Calculated properties

- chalcopyrite BeSiP2, point defect C_P: HSE ε(0/−1) − Ev 0.09 eV, Ec − ε(0/−1) 1.78 eV
- NiSb2O4 (P42/mbc), at a temperature of 600 K: r2SCAN+U median free path of the heat carriers 5.3 nm, median group velocity vg of the heat carriers 1.9 km s⁻¹, thermal-conductivity-weighted median phonon lifetime 3.1 ps
- Ca2(BO3)(OH)·H2O (P1): r²SCAN r2SCAN-calculated gap in the absence of spin-orbit effects 4.82 eV
- TlAg(SO4)2 (C2/m): r²SCAN V/N 14 Å³ per atom
- Er(SeO3)F (P21/c): r²SCAN rms displacement u_rms of O along [100] at T = 298 K 0.080 Å, O rms displacement from equilibrium along b, ⟨u_b²⟩^(1/2), at 298 K 0.098 Å, u_rms of O along c at 298 K 0.107 Å, rms displacement u_rms of F along [100] at T = 298 K 0.131 Å, F rms displacement from equilibrium along b, ⟨u_b²⟩^(1/2), at 298 K 0.088 Å, u_rms of F along c at 298 K 0.080 Å
- Ca4NBr5 (C2/m): r2SCAN+rVV10 distance between the nearest calcium and nitrogen atoms 2.44 Å, distance between the nearest calcium and bromine atoms 2.82 Å
- ordered Hg0.5Zn0.5S (P-4m2), point defect Cd_Hg, substituted fraction x = 1/8: GGA-PBEsol energy of substitution -0.9 eV
- YCuAs2 (P4/nmm): r²SCAN CIELAB lightness L* 71, redness (a*) 6, b* 3, C* value in CIELAB color space 7
- Sr2Au4SnSi3 (P-4m2): r²SCAN ħω_p (intraband, unscreened) 5.37 eV, smallest principal Drude plasma energy ħω_p 4.94 eV, energy of the lowest-lying plasmon 12.98 eV, plasmonic figure of merit −ε′/ε″ at 633 nm 0.33, solar absorptance at zero transmittance 38 %, T_vis of a 10 nm film 37 %
- PdGeSb (P21/c): r²SCAN V/N 20 Å³ per atom
- K3Tl3PbBr8 (R-3m): r2SCAN+rVV10 shifted to the HSE06 gap direct absorption onset at α = 1 μm⁻¹ 4.42 eV, theoretical absorption edge offset above Eg 0.23 eV, direct absorption onset at α = 10 μm⁻¹ 4.97 eV, direct-transition absorption coefficient α(589 nm) 0.00 per μm, ideal solar cell efficiency for a 0.5 μm thick absorber with direct absorption only 0.0 %
- Mg3STe2 (P3m1): DFT-LDA theoretical band gap 1.4 eV
- Au3ScO6 (P-1), point defect C_O, Wyckoff position 2i (0.18, 0.14, 0.65): r2SCAN with HSE06 band edges (remark: further charges may be stable) E_ZPL (hole capture, initial charge -1) 1.57 eV, lattice relaxation energy for hole capture by the -1 charge state 0.36 eV, mean energy of the phonons coupled to hole capture by a centre of charge -1 58 meV, classical barrier for nonradiative hole capture in charge state -1 1.03 eV, photoluminescence peak energy for radiative recombination of a valence-band hole with the defect in charge state -1 1.22 eV, PL band width W(300 K) for hole capture by the -1 state 0.38 eV
- Ba6Te3Se2S (C2/m), at a temperature of 600 K: r2SCAN+rVV10 phononic part of the thermal conductivity 1.9 W/m-K, isotope-pure lattice thermal conductivity (LTC) 1.9 W/m-K, lattice thermal conductivity κL for 100 nm grains 1.5 W/m-K, phonon thermal diffusivity 1.8 mm²/s, ρc_v 1.06 MJ/(m³ K), heat-capacity-weighted phonon–phonon linewidth in per cent of frequency 3.7
- KUBr5 (C2/c): r2SCAN+U hole effective mass along [010] 11 mₑ, hole effective mass along the a axis 15 mₑ
- HfPtZn2 (F-43m): r²SCAN calculated density 13.19 g cm⁻³, nearest-neighbor distance averaged over all atoms 2.742 Å, a-axis lattice constant 6.333 Å, average of the 8 shortest interatomic distances from the Pt site 2.742 Å
- Rh2FeAl (Fm-3m): r²SCAN theoretical band gap 0.0 eV
- TlHg5Br11 (C2/m): r2SCAN+rVV10 energy above hull (E_hull) 7 meV/atom, cohesive energy Ec 1.90 eV per atom, calculated density 6.56 g cm⁻³, formation energy E_f calculated with spin–orbit coupling (SOC) -0.573 eV per atom
- HfCoGa (P-62m), (10-10) surface, ending in Ga over Co: r²SCAN work function φ 4.6 eV
- HfAlC2 (P4/mmm), -1.2% uniaxial strain parallel to [001]: HSE minimum optical phonon frequency ω_min at the Γ point (imaginary modes negative) 193.8 cm⁻¹
- Sr4Li3AgTe4F4 (I-42m), -2% uniaxial strain parallel to [110]: GGA-PBEsol strain-induced change in total energy 1.957 meV/atom, uniaxial stress (tension positive) -1.458 GPa
- C10H20O2 (P21): r2SCAN+rVV10 band gap pressure coefficient 258 meV/GPa, theoretical dE_g/d ln V -2.95 eV, theoretical change in the smallest direct energy gap per unit volumetric strain -3.07 eV, bulk modulus 11.4 GPa
- BaLa2VN4 (Cmcm): r²SCAN mean-field estimate of the ordering temperature 114 K, ΘCW 114 K, magnon bandwidth 220 meV
- AuCu2VSe4 (P-42m): GGA-PBEsol B0 39 GPa